DFT results

| Formula | Symmetry | System | Method | Result |
|---|---|---|---|---|
| ScAgSn intermetallic | F-43m, cubic | (100) surface plane | DFT-r2SCAN | WF 3.73 eV |
| yttrium molybdenum germanide (YMoGe) | P4/nmm, tetragonal | on the lattice of YTaGe | DFT-PBEsol | net spin moment 0.05 Bohr magnetons per atom |